Calculated properties

## Ag₂Au₈Zn₃ (Cmmm)
r²SCAN results
main component Vzz of the EFG tensor at Ag: -6.17 ×10²¹ V/m²
Ag-site field-gradient asymmetry parameter: 0.58

## K₂SnBr₄ (P2₁2₁2)
r2SCAN+rVV10 results
main component Vzz of the EFG tensor at K: 1.02 ×10²¹ V/m²
K-site field-gradient asymmetry parameter: 0.75
magnitude of the K quadrupole coupling constant: 1.48 MHz
maximum potassium nuclear quadrupole resonance (NQR) frequency: 0.808 MHz
main component Vzz of the EFG tensor at Sn: -5.39 ×10²¹ V/m²
Sn-site field-gradient asymmetry parameter: 0.61

## Ba₂Pd₃AuBi₄ (P4̄m2)
r2SCAN+rVV10 results
main component Vzz of the EFG tensor at Ba: -1.02 ×10²¹ V/m²
Ba-site field-gradient asymmetry parameter: 0.58
magnitude of the Ba quadrupole coupling constant: 5.84 MHz
maximum barium nuclear quadrupole resonance (NQR) frequency: 3.08 MHz

## La₆IrPd₂ (P2₁/c)
r²SCAN results
main component Vzz of the EFG tensor at Pd: -8.84 ×10²¹ V/m²
Pd-site field-gradient asymmetry parameter: 0.56
magnitude of the Pd quadrupole coupling constant: 141 MHz
maximum palladium nuclear quadrupole resonance (NQR) frequency: 40.1 MHz

## Zr₂MnNi₉ (P4/mmm)
r²SCAN results
main component Vzz of the EFG tensor at Zr: 0.23 ×10²¹ V/m²
Zr-site field-gradient asymmetry parameter: 0.00
magnitude of the Zr quadrupole coupling constant: 0.981 MHz
maximum zirconium nuclear quadrupole resonance (NQR) frequency: 0.294 MHz
main component Vzz of the EFG tensor at Mn: -0.35 ×10²¹ V/m²
Mn-site field-gradient asymmetry parameter: 0.00

## La₃RuIn₃Ge₂ (P6̄2m)
r²SCAN results
main component Vzz of the EFG tensor at La: -2.79 ×10²¹ V/m²
La-site field-gradient asymmetry parameter: 0.22
magnitude of the La quadrupole coupling constant: 13.9 MHz
maximum lanthanum nuclear quadrupole resonance (NQR) frequency: 2.97 MHz
main component Vzz of the EFG tensor at Ru: 0.82 ×10²¹ V/m²
Ru-site field-gradient asymmetry parameter: 0.00

## La(CN₂)F (Cmcm)
r²SCAN results
main component Vzz of the EFG tensor at La: 12.1 ×10²¹ V/m²
La-site field-gradient asymmetry parameter: 0.39
magnitude of the La quadrupole coupling constant: 60.5 MHz
maximum lanthanum nuclear quadrupole resonance (NQR) frequency: 12.8 MHz
main component Vzz of the EFG tensor at C: -4.18 ×10²¹ V/m²
C-site field-gradient asymmetry parameter: 0.02

## Ag2ZrIn (P4mm)
r²SCAN results
main component Vzz of the EFG tensor at Zr: 4.53 ×10²¹ V/m²
Zr-site field-gradient asymmetry parameter: 0.00
magnitude of the Zr quadrupole coupling constant: 19.3 MHz
maximum zirconium nuclear quadrupole resonance (NQR) frequency: 5.78 MHz
main component Vzz of the EFG tensor at In: -3.39 ×10²¹ V/m²
In-site field-gradient asymmetry parameter: 0.00

## CsGa(SeO4)2 (C2/m)
r²SCAN results
main component Vzz of the EFG tensor at Cs: -6.69 ×10²¹ V/m²
Cs-site field-gradient asymmetry parameter: 0.66
magnitude of the Cs quadrupole coupling constant: 0.555 MHz
maximum cesium nuclear quadrupole resonance (NQR) frequency: 0.113 MHz
main component Vzz of the EFG tensor at Ga: 1.41 ×10²¹ V/m²
Ga-site field-gradient asymmetry parameter: 0.45

## Sc₂PtAl₃ (R3̄m)
r²SCAN results
main component Vzz of the EFG tensor at Sc: -0.05 ×10²¹ V/m²
Sc-site field-gradient asymmetry parameter: 0.00
magnitude of the Sc quadrupole coupling constant: 0.262 MHz
maximum scandium nuclear quadrupole resonance (NQR) frequency: 0.056 MHz
main component Vzz of the EFG tensor at Al: -0.92 ×10²¹ V/m²
Al-site field-gradient asymmetry parameter: 0.54

## ZnTa2O6 (P42/mnm)
r²SCAN results
main component Vzz of the EFG tensor at Zn: 1.56 ×10²¹ V/m²
Zn-site field-gradient asymmetry parameter: 0.65
magnitude of the Zn quadrupole coupling constant: 4.60 MHz
maximum zinc nuclear quadrupole resonance (NQR) frequency: 1.29 MHz
main component Vzz of the EFG tensor at Ta: 9.81 ×10²¹ V/m²
Ta-site field-gradient asymmetry parameter: 0.43

## Sc₁₂Ni₆Si (Im3̄)
r²SCAN results
main component Vzz of the EFG tensor at Sc: -2.09 ×10²¹ V/m²
Sc-site field-gradient asymmetry parameter: 0.22
magnitude of the Sc quadrupole coupling constant: 11.1 MHz
maximum scandium nuclear quadrupole resonance (NQR) frequency: 2.37 MHz
main component Vzz of the EFG tensor at Ni: -8.38 ×10²¹ V/m²
Ni-site field-gradient asymmetry parameter: 0.83

## FeCo₂ZnC (C2/m)
r²SCAN results
main component Vzz of the EFG tensor at Fe: -10.2 ×10²¹ V/m²
Fe-site field-gradient asymmetry parameter: 0.10
main component Vzz of the EFG tensor at Co: -3.57 ×10²¹ V/m²
Co-site field-gradient asymmetry parameter: 0.50
magnitude of the Co quadrupole coupling constant: 36.2 MHz
maximum cobalt nuclear quadrupole resonance (NQR) frequency: 7.56 MHz

## CaRuIrAs2 (I-4m2)
r²SCAN results
main component Vzz of the EFG tensor at As: -2.81 ×10²¹ V/m²
As-site field-gradient asymmetry parameter: 0.99
magnitude of the As quadrupole coupling constant: 21.1 MHz
maximum arsenic nuclear quadrupole resonance (NQR) frequency: 12.2 MHz

## CsPSeS₂ (Immm)
r2SCAN+rVV10 results
main component Vzz of the EFG tensor at Cs: 5.69 ×10²¹ V/m²
Cs-site field-gradient asymmetry parameter: 0.71
magnitude of the Cs quadrupole coupling constant: 0.472 MHz
maximum cesium nuclear quadrupole resonance (NQR) frequency: 0.096 MHz
main component Vzz of the EFG tensor at P: -4.45 ×10²¹ V/m²
P-site field-gradient asymmetry parameter: 0.46

## Cs₂PbCd₂Te₄ (C2/m)
r2SCAN+rVV10 results
main component Vzz of the EFG tensor at Cd: -5.93 ×10²¹ V/m²
Cd-site field-gradient asymmetry parameter: 0.50